Calculated properties

When ZnNiPt<sub>2</sub>O<sub>6</sub> (space group Cmmm, orthorhombic) is calculated with DFT (r2SCAN), the magnetic moment per formula unit is 0.00 μB.
We ran DFT (r2SCAN) on Hf2PdH2 (space group I4/mmm) and found that its magnetic moment per formula unit is 0.00 μB.
We ran r2SCAN+D4 on C<sub>5</sub>H<sub>3</sub>NCl<sub>4</sub> (space group P1, triclinic) and found that its magnetic moment per formula unit is 0.00 μB.
When Na<sub>2</sub>Ta<sub>2</sub>O<sub>5</sub>F<sub>2</sub> (space group Cm, monoclinic) is calculated with DFT (r2SCAN), the magnetic moment per formula unit is 0.00 μB.